Computed values

Within MACE-MPA-0 (machine-learned potential), MgLi2 in Fd-3m is found to have a volume of the unit cell (24 atoms) of 477.1 Å³ and a volume per atom of 19.88 Å³. Within r²SCAN, Cu3(PO4)2 in P-1 is found to have a volume of the unit cell (Z = 1) of 142.3 Å³ and a volume per atom of 10.95 Å³. ZrRuAuZn in I-4m2 was studied in AM05, where its volume of the unit cell equals 127.2 Å³ and its number of atoms in the cell equals 8. AgSbTe2 in C2/m was studied in GGA-PBEsol, where its volume of the unit cell (Z = 2) equals 216.2 Å³ and its volume per atom equals 27.02 Å³. Within r²SCAN+rVV10, Hg2SnSe4 (mercury tin selenide) in #121 is found to have a volume of the unit cell of 405.0 Å³ and a number of formula units Z of 2. Within r²SCAN+SOC, YAu3B2 (yttrium gold boride) in #191 is found to have a volume of the unit cell of 92.38 Å³, a number of formula units Z of 1 and a volume per atom of 15.40 Å³. Within GGA-PBEsol, Mo3Pt2N in P4132 is found to have a volume of the unit cell of 316.5 Å³, a number of formula units Z of 4 and a volume per atom of 13.19 Å³. Within MACE-MPA-0 (machine-learned potential), KNbO3 (potassium niobate) in #148 is found to have a volume of the unit cell (hexagonal axes, 30 atoms) of 478.3 Å³. fluorite-type PtSn2 in Fm-3m was studied in r²SCAN+SOC, where its volume of the unit cell equals 271.5 Å³, its number of atoms in the cell equals 12 and its volume per atom equals 22.63 Å³. Within MACE-MPA-0 (machine-learned potential), ordered Pd2Si0.5Ge0.5 in #187 is found to have a volume of the unit cell (6 atoms) of 89.22 Å³. Within r²SCAN+D3(BJ), ordered As2Se0.5S0.5 in #164 is found to have a volume of the unit cell (12 atoms) of 258.6 Å³. Within r²SCAN+D3(BJ)-ATM, LiNbO3-type lithium tantalate is found to have a volume of the unit cell (hexagonal axes, Z = 6) of 312.7 Å³. Within r²SCAN, AgZn5C3 (silver zinc carbide) in #26 is found to have a volume of the unit cell (Z = 8) of 953.3 Å³ and a volume per atom of 13.24 Å³. Within HISS, P13C2 in R-3m is found to have a volume of the unit cell (hexagonal axes) of 730.4 Å³ and a number of atoms in the cell of 45. Within vdW-DF-cx, 1T-HfSe2 in P-3m1 is found to have a volume of the unit cell of 72.90 Å³, a number of formula units Z of 1 and a volume per atom of 24.30 Å³. Within r²SCANh, Ca2YNbO6 in R-3 is found to have a volume of the unit cell (hexagonal axes) of 819.6 Å³ and a number of atoms in the cell of 60. Within r²SCAN+rVV10, Cs2HgI4 (cesium tetraiodomercurate) in #11 is found to have a volume of the unit cell of 660.5 Å³ and a number of formula units Z of 2. Within BEEF-vdW, CsCN (cesium cyanide) in #160 is found to have a volume of the unit cell (hexagonal axes) of 252.6 Å³, a number of atoms in the cell of 9 and a volume per atom of 28.06 Å³. Within PET-MAD-S 1.6+D3(BJ) (machine-learned potential), ScAsS3 in P21/m is found to have a volume of the unit cell of 214.2 Å³ and a number of formula units Z of 2. BeMg2SeTe2 in #44 was studied in GGA-PBEsol, where its volume of the unit cell equals 322.7 Å³ and its number of atoms in the cell equals 12. ordered InSe0.5S0.5 in #160 was studied in PET-OMAD-S+D3(BJ) (machine-learned potential), where its volume of the unit cell (hexagonal axes, 12 atoms) equals 310.0 Å³ and its volume per atom equals 25.83 Å³. Within optB86b-vdW, ordered Zr0.5Ti0.5N in #174 is found to have a volume of the unit cell of 141.2 Å³, a number of atoms in the cell of 12 and a volume per atom of 11.77 Å³. Within r²SCAN, NaCuSe (sodium copper selenide) in #186 is found to have a volume of the unit cell (6 atoms) of 135.4 Å³. Within r²SCAN, the Zr-Pt-Pd-Zn compound Zr3Pt2PdZn3 in #189 is found to have a volume of the unit cell (Z = 1) of 156.0 Å³.